Au8Ag (I4/mmm) (+0.5% uniaxial strain along [110]) was studied in r²SCAN (remark: doubtful: the k-mesh, or the interpolation on it, may be too coarse), where its energy relative to the unstrained cell equals 0.191 meV/atom and its uniaxial stress, positive in tension equals 0.685 GPa.

Within GGA-PBEsol, La2Y3LuO9 (P3m1) (-1.2% uniaxial strain along [0001]) is found to have an energy relative to the unstrained cell of 0.785 meV/atom and a uniaxial stress, positive in tension of -1.325 GPa.

Au2AgIn2Sn (P-4m2) (-2.25% biaxial strain in the (001) plane, other dimensions held) was studied in HSE (remark: doubtful), where its energy relative to the unstrained cell equals 13.48 meV/atom.

Within r2SCAN+D3(BJ), CdSnGeZnO4 (Pm) (+4.5% shear strain between [010] and [001]) is found to have an energy relative to the unstrained cell of 2.180 meV/atom and a shear stress of 1.099 GPa.